Q: What does r2SCAN + SOC give for electrons in delta-Sb₂Te (remark: The undoped crystal's own electrons and holes change the coefficient by 10 μV/K or more up to 10¹⁹ per cm³ at 300 K, up to 10²⁰ at 600 K and up to 10²⁰ at 900 K, and the second set's often at heavier doping and lower temperature too. Those values, of which some even have their sign reversed, hang on the gap, and on giving electrons and holes the same relaxation time. r2SCAN usually makes a gap too narrow)?
A: The S at carrier concentration 1e+18 cm⁻³ and T = 900 K is -8 uV/K, the S at carrier concentration 1e+19 cm⁻³ and T = 900 K is -16 uV/K, the S at carrier concentration 1e+20 cm⁻³ and T = 900 K is -85 uV/K and the S at carrier concentration 1e+21 cm⁻³ and T = 900 K is -108 uV/K.

Task: estimate the r2SCAN result for TaHfCAs (P3̄m1, #164) (remark: metallic, and in good metals electrons carry most of the heat).
Answer: Pugh's ductility index (B/G) 1.48, longitudinal acoustic velocity 5.61 km/s, shear sound velocity 3.34 km/s, average speed of sound 3.70 km/s, Debye temperature θD 448 K and κ_min 1.1 W/m·K

Task: estimate the r2SCAN+rVV10 result for hexagonal Re (101̄0)/trigonal BiPO₄ (0001) (remark: this method failed a lab check: work of separation).
Answer: separation work 1.64 J m⁻²

Q: What does r2SCAN with HSE06 band edges give for Ge on the Si site in hexagonal tungsten disilicide (optimal growth conditions for forming the defect)?
A: The defect formation energy E^f for a mid-gap Fermi level is 0.74 eV.

Q: What does r2SCAN give for PtLaSbO₆ (P312, #149)?
A: The max. EO coefficient rij is 1.03 pm/V, the largest EO figure of merit n³r is 10.6 pm/V and the largest n³r divided by the dielectric constant along the field is 0.77 pm/V.

Task: estimate the r2SCAN+rVV10 result for InRb₃Cs₂Cl₆ (C2/m, #12).
Answer: energy above the convex hull 58 meV per atom, cohesive energy 3.26 eV per atom and mass density 3.22 g/cc

Task: estimate the r2SCAN + SOC result for In₅MnCa (P4/mmm, #123).
Answer: magnetocrystalline anisotropy energy per unit volume 0.11 MJ/m³, magnetocrystalline anisotropy energy 0.12 meV per magnetic atom, hardness parameter κ 1.50, upper bound on (BH)_max 12 kJ/m³ and magnetization due to electron spin 0.25 T

Q: What does r2SCAN give for Ga₃Ti₅Sc (P6₃/mcm, #193)?
A: The PDOS(EF) of scandium 3d orbitals per eV per atom of Sc is 0.59, the PDOS(EF) of titanium 3d orbitals per eV per atom of Ti is 1.09, the PDOS(EF) of gallium 4s orbitals per eV per atom of Ga is 0.012 and the PDOS(EF) of gallium 4p orbitals per eV per atom of Ga is 0.12.

Task: estimate the r2SCAN and r2SCAN+rVV10 result for Ag2CdSnS4 (Pmn21).
Answer: optical permittivity ε_opt 6.60, ε_ion 2.75, optical refractive index 2.57, birefringence Δn 0.088, reflectance R (hν < Eg) 0.193 and αel 30.1 Å³ per formula unit

Q: What does r2SCAN give for Co₂Y₃Si₂ (Pbcm, #57)?
A: The volume per atom is 19 Å3/atom.

Q: What does the study of adsorption in HSE06 (starting from r2SCAN's structures) give for a (0001)-oriented surface of Hf₆MgN₃S₆ (P3̄1m, #162)?
A: The HSE06 ΔE_ads(O) is 1.64 eV.

Q: What does r2SCAN + SOC give for ZnCaGe (P6̄m2, #187) (remark: The undoped crystal's own electrons and holes change the coefficient by 10 μV/K or more up to 10²¹ per cm³ at 300 K, up to 10²¹ at 600 K and up to 10²¹ at 900 K, and the second set's often at heavier doping and lower temperature too. Those values, of which some even have their sign reversed, hang on the overlap, and on giving electrons and holes the same relaxation time. r2SCAN can close a real gap. HSE06 gives these bands no gap)?
A: The intrinsic a-axis conductivity per unit relaxation time (σa/τ) at T = 300 K is 130 ×10¹⁸ per Ω m s, the intrinsic a-axis conductivity per unit relaxation time (σa/τ) at T = 600 K is 130 ×10¹⁸ per Ω m s, the intrinsic a-axis conductivity per unit relaxation time (σa/τ) at T = 900 K is 140 ×10¹⁸ per Ω m s, the intrinsic σ/τ along c at 300 K is 34 ×10¹⁸ per Ω m s, the intrinsic σ/τ along c at 600 K is 31 ×10¹⁸ per Ω m s and the intrinsic σ/τ along c at 900 K is 28 ×10¹⁸ per Ω m s.

Task: estimate the r2SCAN result for Sc₂₀Si₁₂C (P2/m, #10).
Answer: stiffness matrix element C46 1.2 GPa

Q: What does r2SCAN give for Pt₂RhTi₅ (P4̄m2, #115)?
A: The ΔEf is -0.8 eV per atom.

Q: What does r2SCAN give for Cd₂SrH₆ (C2/m, #12)?
A: The volume per atom is 16 Å3/atom.

Task: estimate the EAM (force field) result for AlCo₃W₂ (Cmmm, #65) (-2.4% (001) biaxial strain) (remark: doubtful: it relaxed to a cell whose proportions differ from the given one's by over 8%).
Answer: lowest zone-center optical phonon frequency (negative if imaginary) 60.84 cm^-1

Task: estimate the r2SCAN+rVV10 shifted to the HSE06 gap result for In₇CsS₉ (Pmmn, #59).
Answer: refractive index at 589 nm for light polarized along a 2.59, refractive index n along [010] at λ = 589 nm 2.58 and c-axis refractive index at 589 nm 2.84

Q: What does r2SCAN give for AgHf₄Si₄ (C2/m, #12)?
A: The mean interband ε″ (800–2500 nm) is 29.

Task: estimate the r2SCAN with HSE06 band edges result for Ti on Mg's site in MgO (Fm-3m) (in the growth that favours it most).
Answer: energy of formation for net charge +2 with the electron chemical potential at the VBM -6.74 eV, energy of formation for net charge +1 with the electron chemical potential at the VBM -3.34 eV, energy of formation for net charge 0 with the electron chemical potential at the VBM 1.67 eV and energy of formation for net charge -1 with the electron chemical potential at the VBM 8.45 eV

Task: estimate the r2SCAN+U result for BaLaMnNbO6 (P1).
Answer: Ba 5p electron count per atom (filled states) 5.9, normalized first moment of the occupied Ba 5p projected density of states about the VBM -11.58 eV, La 5d electron count per atom (filled states) 1.2, normalized first moment of the occupied La 5d projected density of states about the VBM -3.86 eV, La 4f electron count per atom (filled states) 0.2 and normalized first moment of the occupied La 4f projected density of states about the VBM -2.96 eV

Task: estimate the r2SCAN result for skutterudite iridium triantimonide.
Answer: average self-force constant of Ir 259 N/m and average self-force constant of Sb 177 N/m

Q: What does r2SCAN give for Pd6Pt2Al (P42/mnm)?
A: The electronic density of states at the Fermi level N(EF) is 1.14 per eV per atom.

Q: What does r2SCAN+rVV10 give for C₃H₅N₃O₂ (Pna2₁, #33)?
A: The average volume of carbon atoms by Bader partitioning is 5.8 Å^3, the average volume of hydrogen atoms by Bader partitioning is 4.4 Å^3, the average volume of oxygen atoms by Bader partitioning is 18.4 Å^3 and the average volume of nitrogen atoms by Bader partitioning is 12.3 Å^3.

Task: estimate the GFN1-xTB (tight binding) result for CaF2-type nickel disilicide ((110) plane strained biaxially by +2.25%, remaining dimensions unchanged).
Answer: E(ε) − E(0) 9.231 meV per atom and mean in-plane stress σ∥ (positive = tensile) 4.033 GPa